formula	symmetry	theory	result
Y2Se3	Fddd, orthorhombic	r2SCAN meta-GGA	unit-cell volume 2328 Å³; number of atoms in the cell 80
UWB4	Cmmm, orthorhombic	PET-OMat-S (machine-learned potential)	unit-cell volume (Z = 4) 251.4 Å³; volume per atom 10.48 Å³
AuIrF6	P-1, triclinic	r2SCAN+rVV10	unit-cell volume (8 atoms) 109.0 Å³; volume per atom 13.62 Å³
Ge13Si16P3	P1, triclinic	r2SCAN meta-GGA	unit-cell volume (Z = 1) 666.9 Å³